monoclinic Cd3Sb2S4Br4 (C2/m, #12)
functional: r2SCAN+D4
conventional cell volume: 696.0 Å³
number of formula units Z: 2
volume per atom: 26.77 Å³

trigonal Cd5BeSe4Te2 (P3m1, #156)
functional: PET-OMat-S+D3(BJ) (machine-learned potential)
conventional cell volume (Z = 1): 342.8 Å³
volume per atom: 28.57 Å³

orthorhombic LiBaSb (Pnma, #62)
functional: r2SCAN meta-GGA
conventional cell volume: 373.3 Å³
number of formula units Z: 4

orthorhombic AgHgF5 (Immm, #71)
functional: r2SCAN meta-GGA
conventional cell volume (14 atoms): 230.1 Å³

hexagonal ScHfN2 (P63/mmc, #194)
functional: HISS
conventional cell volume (Z = 2): 91.47 Å³
volume per atom: 11.43 Å³

orthorhombic CuNiCrS4 (I222, #23)
functional: rVV10
conventional cell volume (14 atoms): 271.4 Å³

hexagonal diamond tin
functional: DFT (PBE)
conventional cell volume: 146.6 Å³
number of atoms in the cell: 4

hexagonal Zr3PtNiCuAl3 (P-6, #174)
functional: HSE06 hybrid DFT
conventional cell volume: 150.0 Å³
number of formula units Z: 1

B2 MgAg (Pm-3m)
functional: optB88-vdW
conventional cell volume (2 atoms): 36.33 Å³

monoclinic InSbSe4 (P2/m, #10)
functional: vdW-DF3-opt2
conventional cell volume (Z = 1): 148.9 Å³
volume per atom: 24.81 Å³

orthorhombic VMo (Cmmm, #65)
functional: PET-OMAD-S (machine-learned potential)
conventional cell volume (4 atoms): 56.44 Å³

rhombohedral CdSbO3 (R3, #146)
functional: r2SCAN meta-GGA
conventional cell volume (hexagonal axes, Z = 6): 405.7 Å³
volume per atom: 13.52 Å³

rock-salt CsCl (Fm-3m)
functional: r2SCAN meta-GGA
conventional cell volume (Z = 4): 344.2 Å³

rhombohedral Ti2V3Ni (R-3m, #166)
functional: PET-OMat-S (machine-learned potential)
conventional cell volume (hexagonal axes): 257.2 Å³
number of atoms in the cell: 18

rhombohedral In4GaAsSb4 (R-3m, #166)
functional: DFT (PBEsol)
conventional cell volume (hexagonal axes): 768.5 Å³
number of formula units Z: 3
volume per atom: 25.62 Å³

HfZrPdP (P21/m)
functional: MACE-MPA-0 (machine-learned potential)
conventional cell volume (Z = 2): 140.8 Å³
volume per atom: 17.60 Å³

monoclinic GaAlS2Se (Cm, #8)
functional: r2SCAN meta-GGA
conventional cell volume (Z = 2): 231.3 Å³

SnO (Pmn21)
functional: r2SCAN+rVV10
conventional cell volume: 76.08 Å³
number of formula units Z: 2

tetragonal Pt2Au (I4/mmm, #139)
functional: r2SCAN meta-GGA
conventional cell volume (6 atoms): 95.97 Å³

orthorhombic Ba3Cu2O5 (P2221, #17)
functional: r2SCAN meta-GGA
conventional cell volume: 360.6 Å³
number of atoms in the cell: 20

triclinic C26H34N2O4S4 (P-1, #2)
functional: r2SCAN+rVV10
conventional cell volume: 634.2 Å³
number of formula units Z: 1

cubic TaNiCuZn (F-43m, #216)
functional: PET-OMat-S (machine-learned potential)
conventional cell volume: 215.8 Å³
number of atoms in the cell: 16

Zn2SSe (P63mc)
functional: Stillinger-Weber (force field)
conventional cell volume: 171.4 Å³
number of atoms in the cell: 8

rhombohedral FrNbF6 (R-3, #148)
functional: DFT (PBEsol)
conventional cell volume (hexagonal axes): 474.4 Å³
number of atoms in the cell: 24